Simulation summary

r2SCAN+rVV10 predicts that GeP2S6 (R3, no. 146) has a 50 K vibrational entropy of 19.8 J/(mol K), a 100 K vibrational entropy of 67.5 J/(mol K), a 200 K vibrational entropy of 158.4 J/(mol K), a 298 K vibrational entropy of 229.5 J/(mol K), a 600 K vibrational entropy of 371.7 J/(mol K) and a 1000 K vibrational entropy of 483.3 J/(mol K).